UTcC₂ (Pnma, No. 62); r2SCAN; U-projected spin moment magnitude from a calculation with spin-orbit coupling: 0.79 μB; total spin moment (SOC included): 0.97 μB per formula unit
BaSrInWO₆ (C2/c, No. 15); r²SCAN+U; W-projected spin moment magnitude from a calculation with spin-orbit coupling: 0.41 μB
MnPd₄Te (C2/m, No. 12); r2SCAN; Mn-projected spin moment magnitude from a calculation with spin-orbit coupling: 4.24 μB
Nb₃VTe₈ (R-3m, No. 166); r²SCAN+rVV10; V-projected spin moment magnitude from a calculation with spin-orbit coupling: 1.98 μB
SrHgNiF6 (P-31c); r²SCAN+U; Ni-projected spin moment magnitude from a calculation with spin-orbit coupling: 1.75 μB; total spin moment (SOC included): 2.00 μB per formula unit
RbTl2PuI6 (R3); r²SCAN+rVV10; Pu-projected spin moment magnitude from a calculation with spin-orbit coupling: 4.76 μB; total spin moment (SOC included): 4.87 μB per formula unit
HfMnIr₂ (P4/mmm, No. 123); r2SCAN; Mn-projected spin moment magnitude from a calculation with spin-orbit coupling: 3.88 μB
NiRh₄Ir₄ (I4/mmm, No. 139); r2SCAN; Ni-projected spin moment magnitude from a calculation with spin-orbit coupling: 0.36 μB
NiCrTe₂ (P2₁/c, No. 14); r²SCAN+rVV10; Cr-projected spin moment magnitude from a calculation with spin-orbit coupling: 3.11 μB
Na₃TiV₂Te₆ (C2/m, No. 12); r²SCAN+rVV10; Ti-projected spin moment magnitude from a calculation with spin-orbit coupling: 0.25 μB; V-projected spin moment magnitude from a calculation with spin-orbit coupling: 2.32 μB; total spin moment (SOC included): 5.11 μB per formula unit
Bi₃WO₇ (C2, No. 5); r²SCAN+U; W-projected spin moment magnitude from a calculation with spin-orbit coupling: 0.37 μB
Ca₂MgIr₂ (Immm, No. 71); r2SCAN; Ir-projected spin moment magnitude from a calculation with spin-orbit coupling: 0.00 μB; total spin moment (SOC included): 0.00 μB per formula unit
CrTe₃ (chromium tritelluride) (P2₁/c, No. 14); r²SCAN+rVV10; Cr-projected spin moment magnitude from a calculation with spin-orbit coupling: 3.12 μB
Hf₄CoNiAs₂ (Pm, No. 6); r2SCAN; Co-projected spin moment magnitude from a calculation with spin-orbit coupling: 0.85 μB
Co₂Ni₃Pt₄ (C2/m, No. 12); r2SCAN; Co-projected spin moment magnitude from a calculation with spin-orbit coupling: 2.16 μB; Pt-projected spin moment magnitude from a calculation with spin-orbit coupling: 0.35 μB; total spin moment (SOC included): 7.97 μB per formula unit
K₂Ni₂NpSe₄ (C2/m, No. 12); r2SCAN; Ni-projected spin moment magnitude from a calculation with spin-orbit coupling: 1.07 μB; Np-projected spin moment magnitude from a calculation with spin-orbit coupling: 3.29 μB; total spin moment (SOC included): 0.89 μB per formula unit
Ta₂CoAl₃ (R-3m, No. 166); r2SCAN; Ta-projected spin moment magnitude from a calculation with spin-orbit coupling: 0.15 μB; Co-projected spin moment magnitude from a calculation with spin-orbit coupling: 1.16 μB
Hf3Co8Ni (R3m); r2SCAN; Hf-projected spin moment magnitude from a calculation with spin-orbit coupling: 0.28 μB; Ni-projected spin moment magnitude from a calculation with spin-orbit coupling: 0.49 μB; total spin moment (SOC included): 10.45 μB per formula unit
Na₂ThPa₂Te₆ (C2/m, No. 12); r²SCAN+rVV10; Th-projected spin moment magnitude from a calculation with spin-orbit coupling: 0.18 μB; Pa-projected spin moment magnitude from a calculation with spin-orbit coupling: 1.25 μB
PuCuZnP₂ (P3m1, No. 156); r2SCAN; Pu-projected spin moment magnitude from a calculation with spin-orbit coupling: 4.54 μB
VCu₂Au₃ (P4/mmm, No. 123); r2SCAN; V-projected spin moment magnitude from a calculation with spin-orbit coupling: 2.09 μB
SrCrIrO₆ (P312, No. 149); r2SCAN; Cr-projected spin moment magnitude from a calculation with spin-orbit coupling: 1.55 μB; Ir-projected spin moment magnitude from a calculation with spin-orbit coupling: 0.84 μB
Fe₃Pu(BO₃)₄ (C2, No. 5); r²SCAN+U; Fe-projected spin moment magnitude from a calculation with spin-orbit coupling: 4.02 μB; Pu-projected spin moment magnitude from a calculation with spin-orbit coupling: 4.24 μB
AcNpTiO6 (P312); r²SCAN+U; Np-projected spin moment magnitude from a calculation with spin-orbit coupling: 1.69 μB; total spin moment (SOC included): 1.89 μB per formula unit
Li₅PuO₆ (C2/m, No. 12); r²SCAN+U; Pu-projected spin moment magnitude from a calculation with spin-orbit coupling: 1.11 μB
RbCrTeO6 (P312); r2SCAN; Cr-projected spin moment magnitude from a calculation with spin-orbit coupling: 0.94 μB
Al2AmSi2O8 (P-3c1); r2SCAN; Am-projected spin moment magnitude from a calculation with spin-orbit coupling: 6.29 μB; total spin moment (SOC included): 6.86 μB per formula unit
Rb₃La₃NpSe₈ (R-3m, No. 166); r²SCAN+rVV10; Np-projected spin moment magnitude from a calculation with spin-orbit coupling: 2.90 μB
ScMnPt₂ (Pmmm, No. 47); r2SCAN; Mn-projected spin moment magnitude from a calculation with spin-orbit coupling: 4.16 μB
Rh₂CrSb (I4/mmm, No. 139); r2SCAN; Cr-projected spin moment magnitude from a calculation with spin-orbit coupling: 3.36 μB
PbVF5 (I4/m); r²SCAN+U; V-projected spin moment magnitude from a calculation with spin-orbit coupling: 1.50 μB; total spin moment (SOC included): 0.50 μB per formula unit
Ba₂CuTeO₆ (I4/mmm, No. 139); r2SCAN; Cu-projected spin moment magnitude from a calculation with spin-orbit coupling: 0.66 μB